Computed values

compound & symmetry & theory & result \\
\hline
monoclinic Bi₂O₁₁Te₄ & P2₁/c & r²SCAN & net magnetic moment 0.00 μB per formula unit \\
trigonal AsNOTh₂ & P3m1 & r²SCAN & net moment 0.00 μB per formula unit \\
FeCoB2 & Pmn21 & PBE & magnetic moment 1.14 μB per formula unit \\
cubic Co₄GaY & F4̄3m & mBEEF & net magnetic moment per formula unit 4.66 μB \\